α-PbO2-type SnO2 (Pbcn) | derived from first-order quasi-harmonic phonons in HSE06 (with r²SCAN's k-mesh correction) | mean linear CTE mismatch with 17 × 10⁻⁶/K at room temperature (HSE06): 13.15 ppm/K